compound & symmetry & system & method & result & measured \\
\hline
ZrMn$_{2}$S$_{4}$ & P4$_{1}$22, #91 & - & r²SCAN & heat capacity at constant volume (50 K) 42.0 J/(mol K); heat capacity at constant volume (100 K) 96.6 J/(mol K); heat capacity at constant volume (200 K) 144.9 J/(mol K); heat capacity at constant volume (298 K) 160.3 J/(mol K); heat capacity at constant volume (600 K) 170.8 J/(mol K); heat capacity at constant volume (1000 K) 172.9 J/(mol K) & - \\
Tc$_{2}$As$_{3}$ & P$\bar{1}$, #2 & - & r²SCAN & energy above the convex hull 0.0 meV atom⁻¹; cohesive energy (E$_{coh}$) 4.55 eV atom⁻¹; density of states at the Fermi level 0.31 per eV per atom; bare linear specific-heat coefficient γ$_{b}$ 3.65 mJ/(mol K²); density 8.44 g/cc & - \\
Au$_{10}$Pt$_{2}$La & Fmmm, #69 & - & r²SCAN & energy above the convex hull 50 meV atom⁻¹; cohesive energy (E$_{coh}$) 4.08 eV atom⁻¹; density of states at the Fermi level 0.35 per eV per atom; bare linear specific-heat coefficient γ$_{b}$ 10.7 mJ/(mol K²); density 16.85 g/cc; spin-orbit-corrected formation energy per atom -0.275 eV atom⁻¹ & - \\
Pt$_{7}$Ni$_{3}$ & C2/m, #12 & - & r²SCAN & energy above the convex hull 22 meV atom⁻¹; cohesive energy (E$_{coh}$) 5.47 eV atom⁻¹; density of states at the Fermi level 0.99 per eV per atom; bare linear specific-heat coefficient γ$_{b}$ 23.2 mJ/(mol K²); density 18.15 g/cc; spin-orbit-corrected formation energy per atom -0.083 eV atom⁻¹ & Pt0.7Ni0.3 (alloy, Fm-3m): formation enthalpy -7.238 kJ/mol (298 K, solid solution, from solid Pt and Ni) \\
BaP & P-62m & - & r2SCAN+rVV10 & heat capacity at constant volume (50 K) 20.2 J/(mol K); heat capacity at constant volume (100 K) 35.2 J/(mol K); heat capacity at constant volume (200 K) 44.6 J/(mol K); heat capacity at constant volume (298 K) 47.2 J/(mol K); heat capacity at constant volume (600 K) 49.2 J/(mol K); heat capacity at constant volume (1000 K) 49.6 J/(mol K) & - \\
MgSr$_{3}$Ge$_{2}$O$_{8}$ & C2/c, #15 & - & r²SCAN & heat capacity at constant volume (50 K) 57 J/(mol K); heat capacity at constant volume (100 K) 139 J/(mol K); heat capacity at constant volume (200 K) 230 J/(mol K); heat capacity at constant volume (298 K) 274 J/(mol K); heat capacity at constant volume (600 K) 325 J/(mol K); heat capacity at constant volume (1000 K) 340 J/(mol K) & - \\
CaFeNiP2 & I-4m2 & double counting: fixed, bands: pbesol, kelvin: 600 & PBEsol+DMFT at 600 K with a fixed double counting & relative DMFT spectral weight of the magnetic ions at the poorer gap edge (taken as 0 for no gap or a gap set by a wide band) 0.00 %; electronic heat capacity coefficient by DMFT 27.0 mJ/(mol K²) & - \\
C-type Lu$_{2}$Si$_{2}$O$_{7}$ & - & - & r2SCAN, quasi-harmonic to first order, at constant pressure, with the electrons' part, if any & r2SCAN isobaric heat capacity at 300 K 188 J/(mol K) & - \\
Fe$_{8}$W$_{3}$Hf & P3m1, #156 & - & r²SCAN & energy above the convex hull 136 meV atom⁻¹; cohesive energy (E$_{coh}$) 5.56 eV atom⁻¹; density of states at the Fermi level 0.85 per eV per atom; bare linear specific-heat coefficient γ$_{b}$ 24.1 mJ/(mol K²); density 12.25 g/cc; spin-orbit-corrected formation energy per atom 0.073 eV atom⁻¹ & - \\
BaTaRhO6 & P312 & (11-20) surface, 7.9 Å film & PBEsol+DMFT & Sommerfeld parameter γ 27.234 mJ/(mol K²) & - \\
AlIrRhTa & I$\bar{4}$m2, #119 & - & r²SCAN & energy above the convex hull 65 meV atom⁻¹; cohesive energy (E$_{coh}$) 6.87 eV atom⁻¹; density of states at the Fermi level 0.21 per eV per atom; bare linear specific-heat coefficient γ$_{b}$ 1.96 mJ/(mol K²); density 14.07 g/cc; spin-orbit-corrected formation energy per atom -0.846 eV atom⁻¹ & - \\
Mg2Cd3Se5 & I-4m2 & - & r2SCAN+rVV10 & heat capacity at constant volume (50 K) 94 J/(mol K); heat capacity at constant volume (100 K) 168 J/(mol K); heat capacity at constant volume (200 K) 221 J/(mol K); heat capacity at constant volume (298 K) 236 J/(mol K); heat capacity at constant volume (600 K) 246 J/(mol K); heat capacity at constant volume (1000 K) 248 J/(mol K) & - \\
Zr$_{2}$CS MAX phase & P6$_{3}$/mmc, #194 & - & r²SCAN & energy above the convex hull 0.0 meV atom⁻¹; cohesive energy (E$_{coh}$) 7.04 eV atom⁻¹; density of states at the Fermi level 0.17 per eV per atom; bare linear specific-heat coefficient γ$_{b}$ 1.64 mJ/(mol K²); density 6.06 g/cc & density 6.2 g/cm³ \\
MnLa$_{2}$O$_{2}$Se$_{2}$ & Cmc2$_{1}$, #36 & - & r²SCAN & vibrational contribution to the entropy at 50 K 27.3 J/(mol K); vibrational contribution to the entropy at 100 K 81.2 J/(mol K); vibrational contribution to the entropy at 200 K 166.6 J/(mol K); vibrational contribution to the entropy at 298 K 226.8 J/(mol K); vibrational contribution to the entropy at 600 K 342.3 J/(mol K); vibrational contribution to the entropy at 1000 K 429.8 J/(mol K) & - \\
ZnPt$_{4}$Ni$_{3}$ & I4/mmm, #139 & - & r²SCAN & energy above the convex hull 8 meV atom⁻¹; cohesive energy (E$_{coh}$) 5.02 eV atom⁻¹; density of states at the Fermi level 0.75 per eV per atom; bare linear specific-heat coefficient γ$_{b}$ 14.08 mJ/(mol K²); density 15.85 g/cc; spin-orbit-corrected formation energy per atom -0.234 eV atom⁻¹ & - \\
GaPt$_{3}$Ac$_{2}$Si$_{4}$ & P$\bar{4}$m2, #115 & - & r²SCAN & energy above the convex hull 0.0 meV atom⁻¹; cohesive energy (E$_{coh}$) 5.56 eV atom⁻¹; density of states at the Fermi level 0.32 per eV per atom; bare linear specific-heat coefficient γ$_{b}$ 7.6 mJ/(mol K²); density 10.5 g/cc; spin-orbit-corrected formation energy per atom -0.993 eV atom⁻¹ & - \\
CoGe$_{2}$ & Cmce, #64 & +5.4% shear strain between [001] and [100] & PBEsol+DMFT & Sommerfeld parameter γ 3.264 mJ/(mol K²) & - \\
CoRh$_{4}$ & C2/m, #12 & - & PBEsol+DMFT & Sommerfeld parameter γ 31.880 mJ/(mol K²) & - \\
GaAl3PN3 & Pm & - & GGA-PBEsol & frequency of the lowest Γ-point optical mode (negative values denote imaginary frequencies) 146.9 1/cm; average linear thermal expansion coefficient at 300 K 3.491 ×10⁻⁶ K⁻¹; Gruneisen gamma at 300 K 0.673; isobaric heat capacity at 300 K 142.96 J/(mol K); 298.15 K entropy 121.04 J/(mol K) & - \\
Al$_{2}$NiRu$_{4}$W & R$\bar{3}$m, #166 & - & PBEsol+DMFT & Sommerfeld parameter γ 16.088 mJ/(mol K²) & - \\
CaRhAs2 & Cmcm & - & r²SCAN & energy above the convex hull 92 meV atom⁻¹; cohesive energy (E$_{coh}$) 4.16 eV atom⁻¹; density of states at the Fermi level 0.35 per eV per atom; bare linear specific-heat coefficient γ$_{b}$ 3.28 mJ/(mol K²); density 6.07 g/cc & - \\
Ni4Si & I4/m & (110) surface, 3.8 Å film & PBEsol+DMFT & Sommerfeld parameter γ 21.725 mJ/(mol K²) & - \\
AuPd$_{3}$Ca$_{2}$ & R$\bar{3}$m, #166 & - & r²SCAN & energy above the convex hull 0.0 meV atom⁻¹; cohesive energy (E$_{coh}$) 4.06 eV atom⁻¹; density of states at the Fermi level 0.39 per eV per atom; bare linear specific-heat coefficient γ$_{b}$ 5.46 mJ/(mol K²); density 8.53 g/cc; spin-orbit-corrected formation energy per atom -0.752 eV atom⁻¹ & - \\
NbBO4 & I41/amd & - & r2SCAN, quasi-harmonic to first order, at constant pressure, with the electrons' part, if any & r2SCAN isobaric heat capacity at 300 K 90.0 J/(mol K) & - \\